Computed values

1. Bi4CoMn (P2/m): PBE cell volume (Z = 1) 149.4 Å³
2. WMoN2 (P3m1): HSE06 cell volume (4 atoms) 46.16 Å³
3. V4RhCr3Ca8O24 (P-1): r2SCAN cell volume 426.4 Å³, number of atoms in the cell 40
4. BiTa2Na3O9 (P-3m1): HSE06 cell volume (Z = 1) 190.0 Å³
5. BaMg8Ag4 (I4/mmm): r2SCAN cell volume (26 atoms) 574.9 Å³, volume per atom 22.11 Å³
6. Hf3NaHF12 (C2/c): r2SCAN cell volume 733.0 Å³, number of atoms in the cell 68, volume per atom 10.78 Å³
7. NiAsP (Pca21): PBEsol cell volume 171.2 Å³, number of atoms in the cell 12
8. SrGeB2O6 (R-3): PBE0 cell volume (hexagonal axes) 324.9 Å³, number of formula units Z 3
9. In6As5Sb (Pm): PBE cell volume 368.5 Å³, number of formula units Z 1
10. RaBiO3 (R-3): LAK cell volume (hexagonal axes) 530.4 Å³, number of atoms in the cell 30
11. Pt5Pd (P4/mmm): BLYP cell volume 99.40 Å³, number of atoms in the cell 6
12. HfSc2N3 (P-3m1): rMS-RPBEl cell volume (Z = 1) 69.59 Å³
13. PtLi2Br6 (Fm-3m): r2SCAN cell volume 1040 Å³, number of atoms in the cell 36
14. YNaO2 (C2/c): r2SCAN cell volume 434.9 Å³, number of formula units Z 8
15. SiSn (P63mc): LDA cell volume 103.4 Å³, number of formula units Z 2, volume per atom 25.86 Å³
16. Sn3Hf2S10 (P-3m1): rVV10 cell volume (Z = 1) 349.2 Å³
17. Al2PAs (R3m): PET-OMAD-S (machine-learned potential) cell volume (hexagonal axes, 12 atoms) 259.6 Å³
18. AlAgSiSe4 (I-4): PBEsol cell volume 332.0 Å³, number of atoms in the cell 14
19. WNb2Cr3N6 (Cmmm): PET-OMat-S (machine-learned potential) cell volume 237.9 Å³, number of atoms in the cell 24
20. Na4CuF6 (P-1): r2SCAN cell volume 143.6 Å³, number of formula units Z 1
21. In4Se3S (R3m): rVV10 cell volume (hexagonal axes) 714.1 Å³, number of formula units Z 3, volume per atom 29.76 Å³
22. V2FeBaAgNaO8 (P3m1): PBEsol cell volume (Z = 1) 176.7 Å³
23. SiC7 (P-43m): WC cell volume 55.56 Å³, number of atoms in the cell 8
24. Be2BrCl3 (P21): HSE06 cell volume 328.0 Å³, number of formula units Z 2
25. InI2Cl (I4/mmm): r2SCAN+rVV10 cell volume 276.4 Å³, number of formula units Z 2, volume per atom 34.55 Å³
26. ordered Cs2Te0.5Se2.5 (Cm): PBEsol cell volume (20 atoms) 730.6 Å³, volume per atom 36.53 Å³
27. Ga4TeS3 (P1): rev-vdW-DF2 cell volume 194.6 Å³, number of formula units Z 1
28. PtCs2F4Cl2 (I4/mmm): WC cell volume (18 atoms) 379.0 Å³
29. HgRbCsTe (F-43m): LAK cell volume (Z = 4) 713.3 Å³, volume per atom 44.58 Å³
30. CoPtNi (P3m1): PBEsol (remark: not the ground state; doubtful) cell volume 36.86 Å³, number of atoms in the cell 3, volume per atom 12.29 Å³
31. breathing pyrochlore Cr4InLiO8: r2SCAN+U cell volume 599.2 Å³, number of formula units Z 4
32. Sr2HfTe4 (Pbam): PET-OMAD-S (machine-learned potential) cell volume (Z = 2) 471.8 Å³